Rb3KOs2O8 (P-3m1) by r²SCAN => absolute value of the spin moment μS at the Os site (SOC included) 0.65 Bohr magnetons, absolute value of the spin moment μS at the O site (SOC included) 0.17 Bohr magnetons
film of P21/m MoTe2(001) on Ibam Ba2ZnAs2(010) by r²SCAN+rVV10 (remark: this method failed a lab check: work of separation) => work of separation W_sep 0.618 J m⁻²
CuGa2Cl8 (P21/c) by r²SCAN+U+rVV10 => distance between the nearest gallium and chlorine atoms 2.12 angstrom, distance between the nearest copper and chlorine atoms 2.31 angstrom
K2VO(P2O7) (P4bm) by r²SCAN+U and HSE06 => longitudinal piezoelectric e constant maximised over direction 0.25 C/m2, effective d33 along the optimum direction 6.3 pC/N, maximum shear piezoelectric charge constant 12.1 pC/N, hydrostatic piezoelectric strain coefficient (magnitude) 4.5 pC/N, maximum longitudinal g coefficient 137 mV m/N, (k_t²)_max 3.0 %
V2CoRh5 (Pbam) by r²SCAN => magnetization M 0.00 Bohr magnetons per atom
amorphous Zr0.53Ni0.3Hf0.17 by r²SCAN (remark: a learned potential made the glass) => density 8.383 g/cc, mean coordination number (MCN) 12.39, mean nearest-neighbour bond distance 3.011 angstrom, ΔEf -0.160 eV per atom
NiFe2V3(PO4)6 (P1) by r²SCAN+U => distance to the convex hull 37 meV atom⁻¹, density 3.46 g/cc
Ag2GaCrO4 (P-3m1) by r²SCAN+U => distance to the convex hull 0.0 meV atom⁻¹, density 6.96 g/cc
Tl2PbNpI8 (P2/m) by r²SCAN+U => theoretical E_gap 0.69 eV
Na2Zn(PO4)(OH) (P21/c) by r²SCAN => distance to the convex hull 0.0 meV atom⁻¹, cohesive energy Ec 4.44 eV per atom, density 3.16 g/cc
C5H7AgO2 (P21/c) by r²SCAN+rVV10 => hole effective mass along c 2.0 m0, hole effective mass along the b axis 3.1 m0
CaPdAgIn (F-43m) by r²SCAN => unscreened plasma energy of the conduction electrons 6.68 eV, lowest plasmon excitation energy 11.30 eV, quasi-static Q_LSPR (−ε1/ε2) at 633 nm 2.7, solar energy absorption of an opaque layer 24 %, visible light transmittance of a 10 nm film 56 %, average interband dielectric loss factor ε″ over the 800–2500 nm band 25
Y2IrAu (P4/mmm) by r²SCAN => electronic density of states N(EF) with SO coupling 0.55 per eV per atom
Cu3HfSe4 (P-43m) by r²SCAN => principal component of the electric field gradient at the copper site -0.17 ×10²¹ V/m², asymmetry parameter η of the Cu EFG tensor 0.00, unsigned quadrupole coupling constant (QCC) of Cu 0.923 MHz, highest-frequency Cu NQR line 0.462 MHz, principal component of the electric field gradient at the hafnium site 0.00 ×10²¹ V/m², principal component of the electric field gradient at the selenium site -15.4 ×10²¹ V/m²
zinc blende ZnTe, La-for-Zn substitution, growth conditions giving the lowest defect formation energy by r²SCAN+rVV10 with HSE06 band edges (remark: further charges may be stable) => formation energy (charge +1, Fermi level at VBM) 1.01 eV
BaMnSbSe4 (P21/c) by r²SCAN => theoretical E_gap 0.46 eV
layered lithium cobalt oxide (R-3m) by vdW-DF2 => theoretical smallest direct gap 1.24 eV
CaS2O7 (P-1) by HSE06 => theoretical E_gap 7.63 eV
ZnPdScO4 (C2/c) by r²SCAN => me* (18° from [101]) 0.54 m0, me* (7° from [10−1]) 0.70 m0, conduction-band effective mass along b 0.87 m0
Ti2VCN2 (I4/mmm), (001)-oriented surface, film 12.7 angstroms in thickness by r²SCAN => average nearest-neighbor distance 2.057 angstrom, film thickness (nucleus to nucleus) 10.72 angstrom, minimum nearest-neighbour distance 1.987 angstrom
MgSbO2Br (P21/m) by HSE06 => theoretical E_gap 3.75 eV
In2AlGaP2Sb2 (Pm) by PBEsol0+SOC => cell volume per atom 26.3 Å³/atom
Sc2Pt3Al (R-3m) by r²SCAN => Bader partial charge averaged over Sc sites 1.65 e, Bader partial charge averaged over Pt sites -1.73 e, Bader partial charge averaged over Al sites 1.89 e
silicon carbide (SiC), migration of the Ru interstitial, 3C, 2+ charge state by r²SCAN (remark: this method missed its lab check) => E_mig for diffusion in three dimensions 3.18 eV
Fe5RhIr2 (I4/mmm) by r²SCAN => unscreened plasma energy of the conduction electrons 4.75 eV, minimum unscreened plasma energy over polarizations 4.66 eV, lowest plasmon excitation energy 20.05 eV, solar energy absorption of an opaque layer 40 %, visible light transmittance of a 10 nm film 19 %, width of the hyperbolic region 0.00 eV
HfMoAl (Pnma) by r²SCAN => electronic DOS at the Fermi energy 0.50 per eV per atom
K2AgAuF6 (I4/mmm) by r²SCAN => theoretical lowest direct bandgap including spin-orbit interaction 0.46 eV
ZrAu4 (I4/m), (001) in-plane biaxial strain of +2% by rev-vdW-DF2 => theoretical E_gap 0.00 eV
C7H6BFO2 (P-1) by HSE06 => theoretical smallest direct gap 5.16 eV, theoretical electronic band gap Eg with SOC included 4.99 eV
Ruddlesden–Popper Sr4V3O10, (103)-oriented surface, SrO termination above O by r²SCAN => workfunction 2.24 eV
Sr2Si5N8 (Pmn21), (100)-oriented surface by r²SCAN => surface ionization potential 5.41 eV
Ti4GaSiC2 (P-6m2) by MS-PBEl => average DOS within approximately ±0.2 eV of the Fermi level 0.345 states/eV per atom